Simulation summary

crystal	space group	system	experiment	method	remark	result
C14H10O2N2Cl2	P-1	-	-	r2SCAN+rVV10 shifted to the HSE06 gap	-	refractive index n (λ → ∞) 1.82; electronic contribution to the dielectric constant 3.31; n(589 nm) 1.88; double refraction at long wavelengths 0.413; optical birefringence at 589 nm 0.472; Abbe number 19
Mn3O2(BO3)	Pbam	-	-	r2SCAN+U	-	magnetic moment 0.00 μB per atom
RbNaSO4	P21/m	-	-	DFT-r2SCAN	-	n-type DOS effective mass 0.50 m_0; Nc at 300 K 8.9e+18 cm⁻³; energy separation between the two lowest conduction bands 2.21 eV; hole eff. mass 4.9 m_0; valence band DOS mass 6.2 m_0; effective DOS Nv (T = 300 K) 3.9e+20 cm⁻³
W3Ru3Cd	Cm, #8	-	-	DFT-r2SCAN	-	enthalpy of formation 0.05 eV per atom
CsTiO6I	P312, #149	-3% (0001) biaxial strain	-	MACE-MPA-0+D3(BJ) (machine-learned potential)	-	volume 17.1 Å^3/atom
Mg2ZnTe3	Cmc21	-	-	r2SCAN+rVV10	-	density 4.35 g cm⁻³; formation energy ΔEcp relative to the most competing phases 14 meV atom⁻¹; atomisation energy per atom 2.99 eV per atom
Co5B2Si	Fmmm, #69	Pt_Co (3-fold site), on 1 of 20 sublattice sites	-	PBEsol+DMFT	-	highest long-lived on-site d-electron moment in the paramagnetic (PM) phase 0.415 μB; max. d-shell μ_inst 1.465 μB
Hf2ON2	P1, #1	-	-	DFT-r2SCAN	-	VB1–VB2 splitting 0.01 eV
AcFeNi2	R-3m, #166	-	-	DFT-PBEsol	-	largest local moment 2.40 μB; volume magnetization μ0M 0.00 T; magnitude of the spin polarization at the Fermi level 0.00 %; min(E_non-FM) − EFM -45 meV per magnetic atom
tantalum pentoxide	Cm, #8	-	Ta2O5 (phase not stated): electronic permittivity = 4.84 (refractive index squared), refractive index = 2.28 (at 400 nm)	DFT-HSE06	-	electronic contribution to the dielectric constant 4.48; RI 2.12; birefringence Δn 0.177; normal-incidence reflectivity from ε∞ 0.128; αel 11.5 Å³ per formula unit
germanium disulfide	P42/nmc, #137	-	-	r2SCAN with spin–orbit coupling	-	σ/τ (undoped, 900 K) 0.00097 ×10¹⁸ per Ω m s
Cu6SnWSe4S4	Imm2, #44	+1.6% (010) biaxial strain	-	DFT-HSE06	-	calculated lowest direct band-gap energy E_dir 1.338 eV; E(ε) − E(0) 3.052 meV atom⁻¹; mean biaxial stress (tension positive) 1.398 GPa
Al8Si	I4/mmm, #139	-	-	DFT-r2SCAN	-	G-modulus 37 GPa; Young's modulus E 99 GPa
MoNi2Si3	Pmc21, #26	Fe_Mo, on 1 of 4 sublattice sites	-	PET-OMat-S (machine-learned potential)	-	substitutional energy 0.48 eV
NaTlGa2Cl8	R-3, #148	-	-	r2SCAN+rVV10	-	Cl 3p orbital occupancy per atom 5.4; occupied Cl 3p band center relative to the valence band maximum -1.19 eV
KSn5Br11	C2/m, #12	-	-	r2SCAN+rVV10	-	Sn–Br nearest-neighbor distance 2.78 Å; K–Br nearest-neighbor distance 3.51 Å
TiTeO4	Pnna, #52	-	-	r2SCANh	-	magnetic moment 0.00 μB per atom
Sn3HgSeTe3	Amm2	-	-	PET-MAD-S 1.6 (machine-learned potential)	-	Voigt–Reuss–Hill shear modulus 13.46 GPa; Young's modulus (Voigt–Reuss–Hill average) 34.25 GPa; Poisson's ratio (Voigt–Reuss–Hill average) 0.272; longitudinal wave speed cL in a polycrystal 2.551 km/s; polycrystalline shear wave velocity 1.428 km/s; θD from elastic constants 149.0 K
Sr4PbTe5	I4/m	-	-	mBEEF	doubtful	average electron effective mass 0.21 m_0
Bi4V2O11	P1, #1	-	-	r2SCAN+rVV10	-	calculated lowest direct bandgap including spin-orbit interaction 2.91 eV
KCuInGaTe4	I-4, #82	-	-	DFT-r2SCAN	-	softest optical mode frequency at q = 0 (negative if unstable) 17.87 cm-1
C28H32N2Si2	P-1	-	-	r2SCAN+rVV10	-	VB1–VB2 splitting 0.46 eV
Fe2MoAl	Fm-3m, #225	-	-	DFT-r2SCAN	-	enthalpy of formation -0.11 eV per atom
NdRhGe2	Cmcm, #63	-	-	DFT-r2SCAN	-	enthalpy of formation -0.90 eV per atom
P63/mmc Ta3AlC2(0001) on P42/mnm MoO2(100)	-	-	-	r2SCAN+rVV10	-	interface separation energy 3.74 J/m²; shortest interatomic distance across the interface 1.95 Å; contact potential difference Φ(Ta3AlC2) − Φ(MoO2) -1.23 eV
LiAgIn2S4	I-4, #82	-	-	DFT-PBEsol	-	volume 23.1 Å^3/atom
Zr2Pd2AlBi	I-42d, #122	-	-	DFT-r2SCAN	-	elastic tensor component C11 184 GPa; elastic tensor component C12 90.6 GPa; elastic tensor component C13 87.9 GPa; elastic tensor component C33 181 GPa; elastic tensor component C44 62.3 GPa; elastic tensor component C66 61.5 GPa
MgTe9	C2, #5	-	-	DFT-HSE06	-	calculated direct band gap 0.72 eV
La2NiRu	Amm2, #38	99Ru Mössbauer resonance	-	DFT-r2SCAN	-	δIS (Ru, rel. to Ru metal) 0.06 mm/s; quadrupolar coupling constant at the Ru nucleus 0.28 mm/s; ruthenium electric field gradient (Vzz) 3.67 ×10²¹ V/m²; ηQ(Ru) 0.54
K2Zn3F8	C2/m, #12	-	-	DFT-r2SCAN	-	n-type DOS effective mass 0.57 m_0; Nc at 300 K 1.1e+19 cm⁻³; energy separation between the two lowest conduction bands 3.76 eV; hole eff. mass 7.1 m_0; valence band DOS mass 8.8 m_0; effective DOS Nv (T = 300 K) 6.6e+20 cm⁻³
Sr2MnO4	P21/c, #14	-	-	r2SCAN+U	-	elastic tensor component C46 -9.1 GPa
Sc4TiPt5	P4/mmm, #123	-	-	DFT-r2SCAN	-	bulk modulus B 154 GPa